Computed values

1. C10H10F6IN2P (C2/m): PET-OMAD-S+D3(BJ) (machine-learned potential) unit cell volume (60 atoms) 689.1 Å³
2. Ni3VTe2Se2 (Cmm2): r²SCAN conventional cell volume (16 atoms) 345.9 Å³
3. HfV2SiC4 (P3m1): WC unit cell volume (8 atoms) 96.84 Å³
4. AgAu3In4Sn4 (P-43m): r²SCAN unit cell volume 295.2 Å³, number of formula units Z 1
5. Ca2IrAuN (P4/mmm): r²SCAN cell volume (5 atoms) 95.35 Å³
6. Fe2NiPd2Pt3 (Pmm2): r²SCAN unit cell volume 112.1 Å³, number of atoms in the cell 8
7. bismuth vanadate (Cmce): r²SCAN volume of the unit cell 565.0 Å³, number of formula units Z 8
8. Ca2PdPtAu2Al4 (Amm2): GGA-PBEsol cell volume V 385.5 Å³, number of atoms in the cell 20
9. NbAl (I4_1/amd): PET-OMAD-S (machine-learned potential) unit-cell volume (8 atoms) 132.3 Å³, volume per atom 16.54 Å³
10. ScHfPd4Si2 (Amm2): r2SCAN+rVV10 unit cell volume 250.9 Å³, number of formula units Z 2, volume per atom 15.68 Å³
11. Gd2Mg8Bi7 (R-3m): GGA-PBE volume of the unit cell (hexagonal axes) 1514 Å³, number of formula units Z 3, volume per atom 29.69 Å³
12. WMnFeB2 (Imm2): r²SCAN cell volume V (10 atoms) 97.80 Å³
13. Sr2CaO3 (P-3m1): LDA unit-cell volume 91.49 Å³, number of atoms in the cell 6
14. Cs2Sr2SbAsO6 (P2_1): r²SCAN unit-cell volume 557.8 Å³, number of formula units Z 2, volume per atom 23.24 Å³
15. HgBiOSe (C2): r²SCAN unit cell volume (16 atoms) 362.4 Å³
16. Pb2MgSeTe2 (I4mm): r²SCAN volume of the conventional unit cell 365.2 Å³, number of atoms in the cell 12, volume per atom 30.43 Å³